Simulation summary

With r²SCAN, we obtain for Sc2PtGa3 (P3m1) an elastic stiffness C11 of 181 GPa, an elastic stiffness C12 of 98.9 GPa, an elastic stiffness C13 of 74.0 GPa, an elastic stiffness C33 of 96.4 GPa, an elastic stiffness C44 of 62.6 GPa and an elastic stiffness C14 of -2.6 GPa.

Calculations on Mg₃ZnO₄ (#12) (under biaxial strain of +0.75% in the (100) plane) with r²SCAN yield a lattice parameter along the a axis of 9.853 Å, a length of lattice vector b of 3.006 Å, a length of lattice vector c of 5.201 Å, a D_calc of 4.431 g/cc, an average nearest-neighbor distance ⟨d_NN⟩ of 2.108 Å and a shortest bond length from O to its first coordination sphere of 2.100 Å.

With HSE06 + spin-orbit coupling, we obtain for p-type conduction in BaSb₂Xe₅F₂₂ (#69) (remark: The holes are so heavy that they may hop rather than move in bands, which the calculation assumes) a maximum PF/τ at 300 K of 2.9 ×10¹⁰ W/(m K² s), a maximum PF/τ at 600 K of 2.0 ×10¹⁰ W/(m K² s) and a maximum PF/τ at 900 K of 1.5 ×10¹⁰ W/(m K² s).

Calculations on p-type conduction in CdBe₄Te₅ (#119) with HSE06 + spin-orbit coupling yield a thermoelectric power at 600 K and a carrier density of 1e+18 cm⁻³ of 536 μV/K, a thermoelectric power at 600 K and a carrier density of 1e+19 cm⁻³ of 343 μV/K, a thermoelectric power at 600 K and a carrier density of 1e+20 cm⁻³ of 178 μV/K and a thermoelectric power at 600 K and a carrier density of 1e+21 cm⁻³ of 62 μV/K.

Calculations on Ba3LaB24 (P4/mmm) with r²SCAN yield an ε_1 at 633 nm of 8.8 and an imaginary part of the dielectric constant at a wavelength of 633 nm of 1.2.

Calculations on NbWMo₂ (#71) with r²SCAN yield an elastic stiffness C44 of 150 GPa, an elastic stiffness C55 of 98.5 GPa and an elastic stiffness C66 of 93.2 GPa.

With HSE, we obtain for Pm₃Sm₅N₈ (#166) (remark: 4f levels left out) a calculated band gap E_g of 0.64 eV.

Calculations on CrNiIr₂ (#139) with r2SCAN + spin-orbit coupling yield an orbital moment of Ni for c-axis magnetisation of 0.050 μB and a m_orb(Cr) for M ∥ a of 0.036 μB.

Calculations on CeRuAsO (#129) with r²SCAN yield a (ρλ)_max (worst transport axis) of 133 ×10⁻¹⁶ Ω m² and a spin polarisation of the current of -62 %.

Calculations on LaYAl₂O₆ (#44) (P = 12 GPa) with r²SCAN yield an average electron effective mass of 0.71 m0.

With HSE, we obtain for a (100)-oriented Ir₄Ni₅ surface (#139) (7.8 Å slab) a calculated band gap E_g of 0.00 eV.

With r2SCAN+rVV10 with HSE06 band edges, we obtain for cubic BaS(100) on cubic YPtSb(110) an E_v(BaS) - E_v(YPtSb) of -2.36 eV and an E_c(BaS) - E_c(YPtSb) of 0.0634 eV.